Simulation summary

crystal, symmetry, theory, total magnetic moment [μB per formula unit]
CuNi3Li2Si2, P-4m2, r²SCAN, 0.00